Calculated properties

Li$_2$HfPd$_2$ (space group I4/mmm) / r2SCAN / volume of the conventional unit cell (10 atoms) 162.0 Å³
NO2 (space group P-1) / LDA / volume of the conventional unit cell 65.02 Å³ / number of atoms in the cell 6
Li2CaI4 (space group C2/m) / PBEsol / volume of the conventional unit cell (14 atoms) 492.7 Å³
AgGa$_2$AsTe$_2$ (space group I$\bar{4}$m2) / PBEsol / volume of the conventional unit cell (12 atoms) 328.3 Å³ / volume per atom 27.36 Å³